Calculated properties

CsNb6S8 (P-3); DFT-r2SCAN; EFG tensor eigenvalue Vzz for Cs 15.7 ×10²¹ V/m²; η of the EFG at Cs 0.00; unsigned quadrupole coupling constant (QCC) of Cs 1.30 MHz; highest Cs NQR frequency 0.279 MHz; EFG tensor eigenvalue Vzz for Nb -3.89 ×10²¹ V/m²; η of the EFG at Nb 0.60
Cs5RbAu2Br4 (C2); MACE-MPA-0 (machine-learned potential); ΔEf -1.38 eV per atom
MgTi2O5 (P21); DFT-r2SCAN; stiffness matrix element C44 93.3 GPa; stiffness matrix element C55 62.8 GPa; stiffness matrix element C66 82.5 GPa; stiffness matrix element C15 -8.2 GPa; stiffness matrix element C25 9.2 GPa; stiffness matrix element C35 18.1 GPa
Ag6ZnGa (P-6m2), at 9 GPa; DFT-r2SCAN; spectral reflectance at 589 nm 82.94 %; 589 nm refractive index 0.891; extinction coefficient at 589 nm 4.160; extinction coefficient at 193 nm 1.486
In27As26N (P1); DFT-HSE06; density ρ 5.60 g/cm3; formation energy with respect to competing phases 23 meV atom⁻¹
HfZrO4 (Pc), Sr on Hf's site next to Ti on Hf's site, an ordered alloy; PBE0; E(−3/−2) - E_VBM 4.62 eV; E(−4/−3) - E_VBM 5.73 eV
Nb3N2 (R-3c); DFT-r2SCAN; modulus of elasticity in shear 130 GPa; E 339 GPa
ZnW2O6 (Cc); r²SCAN+U; ΔEf -1.95 eV per atom